First-principles data

Hg6S5Se (space group No. 21) was studied in Stillinger-Weber (force field), where its lowest optical phonon at the zone centre (negative if imaginary) equals 60.74 cm⁻¹.

C12H8N2O7S (space group No. 9) was studied in r²SCAN+rVV10, where its field gradient Vzz (S) equals 8.31 ×10²¹ V/m², its field gradient's asymmetry (S) equals 0.09, its quadrupole coupling size (S) equals 13.9 MHz and its highest NQR line (S) equals 6.98 MHz.

Within r2SCAN meta-GGA, Zr3NiPd3As4 (space group No. 6) is found to have a states at the Fermi level per eV per atom of its element (Zr 4d) of 0.22, a states at the Fermi level per eV per atom of its element (Ni 3d) of 0.15, a states at the Fermi level per eV per atom of its element (Pd 4d) of 0.068, a states at the Fermi level per eV per atom of its element (As 4s) of 0.004 and a states at the Fermi level per eV per atom of its element (As 4p) of 0.062.

Fm-3m YP(100) on P4mm PbTiO3(100) was studied in r²SCAN+rVV10 with HSE06 band edges (remark: this method failed a lab check: a barrier's change between two metals on one substrate), where its electron barrier equals 0.396 eV and its hole barrier equals 2.46 eV.

Within r2SCAN meta-GGA, the Sb_Ge-Sb_Ge complex in diamond-cubic Ge is found to have a binding energy (positive if they attract) (Sb_Ge(+1) + Sb_Ge(+1) → Sb_Ge–Sb_Ge(+2)) of -0.41 eV.

K2Ca(SeO3)2 (space group No. 166) was studied in r2SCAN meta-GGA, where its computed least direct gap equals 4.91 eV.

Within r2SCAN meta-GGA, Ca2FeSn2 (space group No. 12) is found to have a volume of 25.9 Å³/atom.

La2ZrS5 (space group No. 62) was studied in GGA-PBE, where its energy of formation equals -2.00 eV/atom.

PrFe4P12 (space group No. 204) was studied in r²SCANh (remark: 4f moments left out), where its spin moment of Fe equals 0.16 μB.

Within r²SCAN+rVV10, Gd4Se3S4 (space group C2/m) is found to have a hole mass (along [10−1]) of 0.40 m_e, a hole mass (along [101]) of 0.98 m_e and a hole mass (along b) of 4.0 m_e.

BaVO2(PO4) (space group No. 14) was studied in r2SCAN meta-GGA, where its highest phonon frequency equals 1153 cm-1, its highest longitudinal phonon frequency at gamma equals 1153 cm-1, its mean phonon frequency equals 443 cm-1, its Debye temperature of the mean phonon frequency equals 850 K, its widest phonon gap equals 153 cm-1 and its zero point energy equals 82.4 meV/atom.

Within r²SCAN+U, Ba3MnRu2O9 (space group No. 164) (300 K) is found to have a median free path (heat carriers) of 27 nm, a median speed (heat carriers) of 3.0 km/s and a median lifetime (heat carriers) of 8.1 ps.

Within r²SCAN+rVV10, cubic sodium bromide (100) grown on trigonal lanthanum oxysulfide (0001) is found to have a work of separation of 0.324 J/m², a shortest distance across of 2.59 Å and an interface dipole of 0.203 eV.

Within r2SCAN meta-GGA, Sc5Mn (space group No. 12) is found to have a largest spin moment within a sphere of 3.97 μB.

TiMo6S8 (space group No. 148) was studied in r2SCAN meta-GGA, where its bulk modulus equals 82 GPa.

Within r²SCAN+rVV10, Se2S (space group No. 5) is found to have a gap slope with pressure of -188 meV/GPa, a computed gap slope with log volume of 2.52 eV, a computed least direct gap slope with log volume of 3.21 eV and a hydrostatic bulk modulus of 13.4 GPa.